First-principles data

Compound & Symmetry & System & Functional & Remark & Result \\
\hline
Ca2ZrSi4O12 & P2_1/m & holes in the valence band & HSE06 with spin–orbit coupling & - & Seebeck coefficient at 600 K (doping 1e+18 per cm³) 760 μV/K; Seebeck coefficient at 600 K (doping 1e+19 per cm³) 562 μV/K; Seebeck coefficient at 600 K (doping 1e+20 per cm³) 364 μV/K; Seebeck coefficient at 600 K (doping 1e+21 per cm³) 169 μV/K \\
high-pressure orthorhombic FeP4 & - & holes in the valence band & HSE06 with spin–orbit coupling & - & Seebeck coefficient at 600 K (doping 1e+18 per cm³) 662 μV/K; Seebeck coefficient at 600 K (doping 1e+19 per cm³) 465 μV/K; Seebeck coefficient at 600 K (doping 1e+20 per cm³) 276 μV/K; Seebeck coefficient at 600 K (doping 1e+21 per cm³) 120 μV/K \\
zinc beryllium telluride (ZnBe2Te3) & Cc & holes in the valence band & r²SCAN with spin–orbit coupling & - & Seebeck coefficient at 600 K (doping 1e+18 per cm³) 545 μV/K; Seebeck coefficient at 600 K (doping 1e+19 per cm³) 348 μV/K; Seebeck coefficient at 600 K (doping 1e+20 per cm³) 168 μV/K; Seebeck coefficient at 600 K (doping 1e+21 per cm³) 57 μV/K \\
Be2Si2AsP3 & C2 & electrons as charge carriers & HSE06 with spin–orbit coupling & - & Seebeck coefficient at 600 K (doping 1e+18 per cm³) -518 μV/K; Seebeck coefficient at 600 K (doping 1e+19 per cm³) -326 μV/K; Seebeck coefficient at 600 K (doping 1e+20 per cm³) -166 μV/K; Seebeck coefficient at 600 K (doping 1e+21 per cm³) -68 μV/K \\
TlHgAsS3 & Cmce & electrons as charge carriers & r²SCAN with spin–orbit coupling & - & Seebeck coefficient at 600 K (doping 1e+18 per cm³) -529 μV/K; Seebeck coefficient at 600 K (doping 1e+19 per cm³) -333 μV/K; Seebeck coefficient at 600 K (doping 1e+20 per cm³) -161 μV/K \\
ordered SnSe0.5S1.5 & Cm & holes in the valence band & HSE06 with spin–orbit coupling & - & Seebeck coefficient at 600 K (doping 1e+18 per cm³) 695 μV/K; Seebeck coefficient at 600 K (doping 1e+19 per cm³) 497 μV/K; Seebeck coefficient at 600 K (doping 1e+20 per cm³) 300 μV/K; Seebeck coefficient at 600 K (doping 1e+21 per cm³) 124 μV/K \\
bismuth magnesium oxide (Bi4MgO8) & P-1 & electrons as charge carriers & HSE06 with spin–orbit coupling & - & Seebeck coefficient at 600 K (doping 1e+18 per cm³) -616 μV/K; Seebeck coefficient at 600 K (doping 1e+19 per cm³) -418 μV/K; Seebeck coefficient at 600 K (doping 1e+20 per cm³) -225 μV/K; Seebeck coefficient at 600 K (doping 1e+21 per cm³) -73 μV/K \\
Zr3Sn2S8 & C2/m & holes & r²SCAN with spin–orbit coupling & The undoped crystal's own electrons and holes change the coefficient by 10 μV/K or more up to 10¹⁸ per cm³ at 600 K and up to 10¹⁹ at 900 K, and the second set's often at heavier doping and lower temperature too. Those values hang on the gap, and on giving electrons and holes the same relaxation time. r2SCAN usually makes a gap too narrow. HSE06 gives these bands a gap of 1.03 eV & Seebeck coefficient at 600 K (doping 1e+18 per cm³) 574 μV/K; Seebeck coefficient at 600 K (doping 1e+19 per cm³) 399 μV/K; Seebeck coefficient at 600 K (doping 1e+20 per cm³) 211 μV/K; Seebeck coefficient at 600 K (doping 1e+21 per cm³) 78 μV/K \\
Sn2SiF8 & C2/m & electrons & HSE06 with spin–orbit coupling & - & Seebeck coefficient at 600 K (doping 1e+18 per cm³) -732 μV/K; Seebeck coefficient at 600 K (doping 1e+19 per cm³) -533 μV/K; Seebeck coefficient at 600 K (doping 1e+20 per cm³) -335 μV/K; Seebeck coefficient at 600 K (doping 1e+21 per cm³) -136 μV/K \\
orthorhombic black P & - & holes in the valence band & r²SCAN with spin–orbit coupling & The undoped crystal's own electrons and holes change the coefficient by 10 μV/K or more up to 10¹⁹ per cm³ at 300 K, up to 10¹⁹ at 600 K and up to 10²⁰ at 900 K, and the second set's often at heavier doping and lower temperature too. Those values, of which some even have their sign reversed, hang on the gap, and on giving electrons and holes the same relaxation time. r2SCAN can close a real gap. HSE06 gives these bands a gap of 0.41 eV & Seebeck coefficient at 600 K (doping 1e+18 per cm³) -9 μV/K; Seebeck coefficient at 600 K (doping 1e+19 per cm³) 62 μV/K; Seebeck coefficient at 600 K (doping 1e+20 per cm³) 80 μV/K \\
LaAs2 & P21/c & electrons & r²SCAN with spin–orbit coupling & The undoped crystal's own electrons and holes change the coefficient by 10 μV/K or more up to 10¹⁸ per cm³ at 300 K, up to 10¹⁹ at 600 K and up to 10²⁰ at 900 K, and the second set's often at heavier doping and lower temperature too. Those values hang on the gap, and on giving electrons and holes the same relaxation time. r2SCAN usually makes a gap too narrow. HSE06 gives these bands a gap of 0.37 eV & Seebeck coefficient at 600 K (doping 1e+18 per cm³) -71 μV/K; Seebeck coefficient at 600 K (doping 1e+19 per cm³) -271 μV/K; Seebeck coefficient at 600 K (doping 1e+20 per cm³) -183 μV/K; Seebeck coefficient at 600 K (doping 1e+21 per cm³) -60 μV/K \\
CdBeTe2 & Cm & holes & HSE06 with spin–orbit coupling & - & Seebeck coefficient at 600 K (doping 1e+18 per cm³) 494 μV/K; Seebeck coefficient at 600 K (doping 1e+19 per cm³) 302 μV/K; Seebeck coefficient at 600 K (doping 1e+20 per cm³) 147 μV/K; Seebeck coefficient at 600 K (doping 1e+21 per cm³) 61 μV/K \\
Ca2Nb2O7 & P21 & electrons & r²SCAN with spin–orbit coupling & - & Seebeck coefficient at 600 K (doping 1e+18 per cm³) -671 μV/K; Seebeck coefficient at 600 K (doping 1e+19 per cm³) -473 μV/K; Seebeck coefficient at 600 K (doping 1e+20 per cm³) -280 μV/K; Seebeck coefficient at 600 K (doping 1e+21 per cm³) -122 μV/K \\
ZnCN2 & I-42d & electrons as charge carriers & r²SCAN with spin–orbit coupling & - & Seebeck coefficient at 600 K (doping 1e+18 per cm³) -550 μV/K; Seebeck coefficient at 600 K (doping 1e+19 per cm³) -353 μV/K; Seebeck coefficient at 600 K (doping 1e+20 per cm³) -168 μV/K; Seebeck coefficient at 600 K (doping 1e+21 per cm³) -52 μV/K \\
MgTiRhAl intermetallic & F-43m & electrons as charge carriers & HSE06 with spin–orbit coupling & - & Seebeck coefficient at 600 K (doping 1e+18 per cm³) -708 μV/K; Seebeck coefficient at 600 K (doping 1e+19 per cm³) -511 μV/K; Seebeck coefficient at 600 K (doping 1e+20 per cm³) -315 μV/K; Seebeck coefficient at 600 K (doping 1e+21 per cm³) -139 μV/K \\
ordered InAs0.25P0.75 & Amm2 & holes in the valence band & HSE06 with spin–orbit coupling & - & Seebeck coefficient at 600 K (doping 1e+18 per cm³) 580 μV/K; Seebeck coefficient at 600 K (doping 1e+19 per cm³) 384 μV/K; Seebeck coefficient at 600 K (doping 1e+20 per cm³) 206 μV/K; Seebeck coefficient at 600 K (doping 1e+21 per cm³) 79 μV/K \\
Y4Te3Se2S2 & C2/m & holes in the valence band & r²SCAN with spin–orbit coupling & - & Seebeck coefficient at 600 K (doping 1e+18 per cm³) 730 μV/K; Seebeck coefficient at 600 K (doping 1e+19 per cm³) 531 μV/K; Seebeck coefficient at 600 K (doping 1e+20 per cm³) 333 μV/K; Seebeck coefficient at 600 K (doping 1e+21 per cm³) 135 μV/K \\
BiSiF7 & P21 & holes & r²SCAN with spin–orbit coupling & - & Seebeck coefficient at 600 K (doping 1e+18 per cm³) 718 μV/K; Seebeck coefficient at 600 K (doping 1e+19 per cm³) 520 μV/K; Seebeck coefficient at 600 K (doping 1e+20 per cm³) 322 μV/K; Seebeck coefficient at 600 K (doping 1e+21 per cm³) 129 μV/K \\
Ag2HgSiTe2Se2 & C2 & holes in the valence band & HSE06 with spin–orbit coupling & - & Seebeck coefficient at 600 K (doping 1e+18 per cm³) 578 μV/K; Seebeck coefficient at 600 K (doping 1e+19 per cm³) 384 μV/K; Seebeck coefficient at 600 K (doping 1e+20 per cm³) 223 μV/K; Seebeck coefficient at 600 K (doping 1e+21 per cm³) 108 μV/K \\
BiAlBr6 & P-1 & holes & HSE06 with spin–orbit coupling & - & Seebeck coefficient at 600 K (doping 1e+18 per cm³) 748 μV/K; Seebeck coefficient at 600 K (doping 1e+19 per cm³) 549 μV/K; Seebeck coefficient at 600 K (doping 1e+20 per cm³) 352 μV/K; Seebeck coefficient at 600 K (doping 1e+21 per cm³) 157 μV/K \\
InRhO3 perovskite & - & holes in the valence band & HSE06 with spin–orbit coupling & - & Seebeck coefficient at 600 K (doping 1e+18 per cm³) 800 μV/K; Seebeck coefficient at 600 K (doping 1e+19 per cm³) 602 μV/K; Seebeck coefficient at 600 K (doping 1e+20 per cm³) 403 μV/K; Seebeck coefficient at 600 K (doping 1e+21 per cm³) 206 μV/K \\
Tm2O2S & P-3m1 & holes in the valence band & hybrid DFT (HSE06) & - & Seebeck coefficient at 600 K (doping 1e+18 per cm³) 688 μV/K; Seebeck coefficient at 600 K (doping 1e+19 per cm³) 489 μV/K; Seebeck coefficient at 600 K (doping 1e+20 per cm³) 292 μV/K; Seebeck coefficient at 600 K (doping 1e+21 per cm³) 104 μV/K \\
Be2(BO3)(OH)·H2O & P1 & holes in the valence band & HSE06 with spin–orbit coupling & - & Seebeck coefficient at 600 K (doping 1e+18 per cm³) 827 μV/K; Seebeck coefficient at 600 K (doping 1e+19 per cm³) 629 μV/K; Seebeck coefficient at 600 K (doping 1e+20 per cm³) 431 μV/K; Seebeck coefficient at 600 K (doping 1e+21 per cm³) 235 μV/K \\
Cu2GeS3 & Imm2 & holes in the valence band & HSE06 with spin–orbit coupling & - & Seebeck coefficient at 600 K (doping 1e+18 per cm³) 560 μV/K; Seebeck coefficient at 600 K (doping 1e+19 per cm³) 418 μV/K; Seebeck coefficient at 600 K (doping 1e+20 per cm³) 225 μV/K; Seebeck coefficient at 600 K (doping 1e+21 per cm³) 71 μV/K \\